Simulation summary

K2Ni(NO3)4 in Cc by r2SCAN+U → formation energy -0.90 eV/atom